Calculations on rhombohedral gadolinium chromium borate (R32, No. 155) with r2SCAN+U yield a single-axis rms displacement u$_{rms}$ (Gd, 0 K) of 0.033 Å, a single-axis rms displacement u$_{rms}$ (Cr, 0 K) of 0.035 Å, a single-axis rms displacement u$_{rms}$ (B, 0 K) of 0.050 Å and a single-axis rms displacement u$_{rms}$ (O, 0 K) of 0.054 Å.

With r2SCAN+U, we obtain for rhombohedral CaFe$_2$Sb$_2$(PO$_4$)$_6$ (R-3, No. 148) a single-axis rms displacement u$_{rms}$ (Ca, 0 K) of 0.057 Å, a single-axis rms displacement u$_{rms}$ (Fe, 0 K) of 0.039 Å, a single-axis rms displacement u$_{rms}$ (Sb, 0 K) of 0.030 Å, a single-axis rms displacement u$_{rms}$ (P, 0 K) of 0.039 Å and a single-axis rms displacement u$_{rms}$ (O, 0 K) of 0.059 Å.

With r2SCAN+rVV10, we obtain for tetragonal Cs$_2$Sr$_2$BiSb (P4mm, No. 99) a single-axis rms displacement u$_{rms}$ (Cs, 0 K) of 0.058 Å, a single-axis rms displacement u$_{rms}$ (Sr, 0 K) of 0.048 Å, a single-axis rms displacement u$_{rms}$ (Bi, 0 K) of 0.041 Å and a single-axis rms displacement u$_{rms}$ (Sb, 0 K) of 0.045 Å.

With r2SCAN meta-GGA, we obtain for trigonal Ga$_2$Al$_4$O$_9$ (P-3c1, No. 165) a single-axis rms displacement u$_{rms}$ (Ga, 0 K) of 0.034 Å, a single-axis rms displacement u$_{rms}$ (Al, 0 K) of 0.042 Å and a single-axis rms displacement u$_{rms}$ (O, 0 K) of 0.048 Å.

Calculations on monoclinic C$_2$H$_{12}$ClNNa$_2$O$_8$P$_2$ (P2$_1$/m, No. 11) with r2SCAN+rVV10 yield a single-axis rms displacement u$_{rms}$ (Na, 0 K) of 0.068 Å, a single-axis rms displacement u$_{rms}$ (C, 0 K) of 0.064 Å, a single-axis rms displacement u$_{rms}$ (P, 0 K) of 0.046 Å, a single-axis rms displacement u$_{rms}$ (O, 0 K) of 0.069 Å, a single-axis rms displacement u$_{rms}$ (N, 0 K) of 0.063 Å and a single-axis rms displacement u$_{rms}$ (H, 0 K) of 0.142 Å.

With r2SCAN meta-GGA, we obtain for stannite-type copper cobalt tin sulfide a single-axis rms displacement u$_{rms}$ (Cu, 0 K) of 0.052 Å, a single-axis rms displacement u$_{rms}$ (Co, 0 K) of 0.046 Å, a single-axis rms displacement u$_{rms}$ (Sn, 0 K) of 0.038 Å and a single-axis rms displacement u$_{rms}$ (S, 0 K) of 0.050 Å.

Calculations on ScCo (Pm-3m) with r2SCAN meta-GGA yield a single-axis rms displacement u$_{rms}$ (Sc, 0 K) of 0.044 Å and a single-axis rms displacement u$_{rms}$ (Co, 0 K) of 0.043 Å.

Calculations on TiCu2P (I41/amd) with r2SCAN meta-GGA yield a single-axis rms displacement u$_{rms}$ (Ti, 0 K) of 0.042 Å, a single-axis rms displacement u$_{rms}$ (Cu, 0 K) of 0.042 Å and a single-axis rms displacement u$_{rms}$ (P, 0 K) of 0.044 Å.

Calculations on hexagonal Ag$_3$F$_4$ (P6$_3$/m, No. 176) with r2SCAN meta-GGA yield a single-axis rms displacement u$_{rms}$ (Ag, 0 K) of 0.050 Å and a single-axis rms displacement u$_{rms}$ (F, 0 K) of 0.080 Å.

Calculations on trigonal YSiTe$_3$ (P-31m, No. 162) with r2SCAN+rVV10 yield a single-axis rms displacement u$_{rms}$ (Y, 0 K) of 0.044 Å, a single-axis rms displacement u$_{rms}$ (Si, 0 K) of 0.051 Å and a single-axis rms displacement u$_{rms}$ (Te, 0 K) of 0.042 Å.

With r2SCAN+U, we obtain for CaMo2O4 (Pmmn) a single-axis rms displacement u$_{rms}$ (Ca, 0 K) of 0.048 Å, a single-axis rms displacement u$_{rms}$ (Mo, 0 K) of 0.033 Å and a single-axis rms displacement u$_{rms}$ (O, 0 K) of 0.053 Å.

With r2SCAN meta-GGA, we obtain for tetragonal ScTaSi2O8 (I-4m2) a single-axis rms displacement u$_{rms}$ (Sc, 0 K) of 0.038 Å, a single-axis rms displacement u$_{rms}$ (Ta, 0 K) of 0.025 Å, a single-axis rms displacement u$_{rms}$ (Si, 0 K) of 0.038 Å and a single-axis rms displacement u$_{rms}$ (O, 0 K) of 0.053 Å.

With r2SCAN+U, we obtain for Li3UO4 (I4/mmm) a single-axis rms displacement u$_{rms}$ (Li, 0 K) of 0.096 Å, a single-axis rms displacement u$_{rms}$ (U, 0 K) of 0.026 Å and a single-axis rms displacement u$_{rms}$ (O, 0 K) of 0.062 Å.

Calculations on Heusler Ni$_2$MnSn with r2SCAN meta-GGA yield a single-axis rms displacement u$_{rms}$ (Ni, 0 K) of 0.049 Å, a single-axis rms displacement u$_{rms}$ (Mn, 0 K) of 0.043 Å and a single-axis rms displacement u$_{rms}$ (Sn, 0 K) of 0.037 Å.

Calculations on delafossite CoPdO2 (R-3m) with r2SCAN+U yield a single-axis rms displacement u$_{rms}$ (Co, 0 K) of 0.031 Å, a single-axis rms displacement u$_{rms}$ (Pd, 0 K) of 0.032 Å and a single-axis rms displacement u$_{rms}$ (O, 0 K) of 0.045 Å.

With r2SCAN meta-GGA, we obtain for orthorhombic CaY$_2$O$_4$ (Pnma, No. 62) a single-axis rms displacement u$_{rms}$ (Ca, 0 K) of 0.051 Å, a single-axis rms displacement u$_{rms}$ (Y, 0 K) of 0.035 Å and a single-axis rms displacement u$_{rms}$ (O, 0 K) of 0.058 Å.

Calculations on cubic Zr$_3$SnO$_8$ (P-43m, No. 215) with r2SCAN meta-GGA yield a single-axis rms displacement u$_{rms}$ (Zr, 0 K) of 0.033 Å, a single-axis rms displacement u$_{rms}$ (Sn, 0 K) of 0.032 Å and a single-axis rms displacement u$_{rms}$ (O, 0 K) of 0.055 Å.

With r2SCAN meta-GGA, we obtain for YAcO2Se (P4mm) a single-axis rms displacement u$_{rms}$ (Y, 0 K) of 0.036 Å, a single-axis rms displacement u$_{rms}$ (Ac, 0 K) of 0.030 Å, a single-axis rms displacement u$_{rms}$ (O, 0 K) of 0.057 Å and a single-axis rms displacement u$_{rms}$ (Se, 0 K) of 0.044 Å.

With r2SCAN+rVV10, we obtain for tetragonal CuZn$_2$AlTe$_4$ (I-42m, No. 121) a single-axis rms displacement u$_{rms}$ (Cu, 0 K) of 0.052 Å, a single-axis rms displacement u$_{rms}$ (Zn, 0 K) of 0.049 Å, a single-axis rms displacement u$_{rms}$ (Al, 0 K) of 0.054 Å and a single-axis rms displacement u$_{rms}$ (Te, 0 K) of 0.039 Å.

With r2SCAN meta-GGA, we obtain for orthorhombic calcium thioaluminate (Pnma, No. 62) a single-axis rms displacement u$_{rms}$ (Ca, 0 K) of 0.053 Å, a single-axis rms displacement u$_{rms}$ (Al, 0 K) of 0.054 Å and a single-axis rms displacement u$_{rms}$ (S, 0 K) of 0.052 Å.

With r2SCAN+rVV10, we obtain for CsSnSe3 (P-1) a single-axis rms displacement u$_{rms}$ (Cs, 0 K) of 0.053 Å, a single-axis rms displacement u$_{rms}$ (Sn, 0 K) of 0.042 Å and a single-axis rms displacement u$_{rms}$ (Se, 0 K) of 0.051 Å.

With r2SCAN meta-GGA, we obtain for Cu6SnWSe8 (F-43m) a single-axis rms displacement u$_{rms}$ (Cu, 0 K) of 0.051 Å, a single-axis rms displacement u$_{rms}$ (Sn, 0 K) of 0.038 Å, a single-axis rms displacement u$_{rms}$ (W, 0 K) of 0.031 Å and a single-axis rms displacement u$_{rms}$ (Se, 0 K) of 0.042 Å.

Calculations on orthorhombic NiAuF (Pmn2$_1$, No. 31) with r2SCAN meta-GGA yield a single-axis rms displacement u$_{rms}$ (Ni, 0 K) of 0.044 Å, a single-axis rms displacement u$_{rms}$ (Au, 0 K) of 0.034 Å and a single-axis rms displacement u$_{rms}$ (F, 0 K) of 0.063 Å.

Calculations on monoclinic HoMoO4F (P21/c) with r2SCAN meta-GGA yield a single-axis rms displacement u$_{rms}$ (Ho, 0 K) of 0.031 Å, a single-axis rms displacement u$_{rms}$ (Mo, 0 K) of 0.034 Å, a single-axis rms displacement u$_{rms}$ (O, 0 K) of 0.061 Å and a single-axis rms displacement u$_{rms}$ (F, 0 K) of 0.062 Å.